Calculated properties

- K3TlMn2Br9 (P-3m1): r2SCAN+U+rVV10 states at the Fermi level per eV per atom of its element (Tl 6s) 0.65, states at the Fermi level per eV per atom of its element (Tl 6p) 0.001, states at the Fermi level per eV per atom of its element (Mn 3d) 0.072, states at the Fermi level per eV per atom of its element (Br 4p) 0.096
- Sr2Pd3AgAl4 (P-4m2): r²SCAN states at the Fermi level per eV per atom of its element (Sr 4d) 0.58, states at the Fermi level per eV per atom of its element (Pd 4d) 0.21, states at the Fermi level per eV per atom of its element (Ag 4d) 0.070, states at the Fermi level per eV per atom of its element (Al 3p) 0.65